Calculated properties

With PBEsol+DMFT, we obtain for MoTaAsSb (Imm2) an electronic heat capacity coefficient γ of 3.944 mJ/(mol K²).